DFT results

At the DFT (r2SCAN) level, rhombohedral KAuF6 in R-3 shows a total magnetic moment of 0.00 μB per formula unit.
At the DFT (r2SCAN) level, cubic K2SnF6 in Fm-3m shows a total magnetic moment of 0.00 μB per formula unit.
According to DFT (r2SCAN), B2 TmIn (remark: 4f moments left out) has a total magnetic moment of 0.00 μB per formula unit.
At the DFT (PBE) level, trigonal CoNiCu in P3m1 (remark: other calculations of this phase find no net moment) shows a total magnetic moment of 2.21 μB per formula unit.
At the r2SCAN+U level, cubic Cs2PbMnCl6 in Fm-3m shows a total magnetic moment of 0.00 μB per formula unit.
According to r2SCAN+U, hexagonal SrNiO3 in P6322 has a total magnetic moment of 0.00 μB per formula unit.
According to r2SCAN+rVV10, hexagonal MgNiFeSnSe4 in P63mc (remark: the magnetic order is undecided) has a total magnetic moment of 2.0 μB per formula unit.
According to r2SCAN+U+rVV10, orthorhombic C3H7NNiO7 in P212121 has a total magnetic moment of 0.00 μB per formula unit.
According to r2SCAN+rVV10, anti-Ruddlesden-Popper Sr4P2O in I4/mmm has a total magnetic moment of 0.00 μB per formula unit.
According to hybrid DFT (HSE06), tetragonal CuZn2GaS4 in I-42m has a total magnetic moment of 0.00 μB per formula unit.
At the PBE+U level, rhombohedral NaMn3Fe2O8 in R3m (remark: another spin order may be lower) shows a total magnetic moment of 12.00 μB per formula unit.
At the DFT (r2SCAN) level, BiFeS in P21/c shows a total magnetic moment of 0.00 μB per formula unit.